According to r²SCAN, HfZr2Ga9 (P4/mmm) has an interband contribution to ε2 at 3 eV of 16 and an interband contribution to ε2 at 5 eV of 12. At the HSE06 level, N on O's site next to Na on Zn's site in wurtzite ZnO (P63mc) shows a metastable (-/0) charge transition level above the VBM of 0.81 eV and a metastable (-/0) charge transition level below the CBM of 1.72 eV. According to r²SCAN, Mg2Pt4Ga3 (Cmce) has an E_f of -0.76 eV per atom. At the r²SCAN level, ZrAgZn (P63/mmc) shows a CIE 1976 lightness of 85, a colour parameter a* of 1, a CIE 1976 b* coordinate of 3 and a C* (CIELAB color) of 3.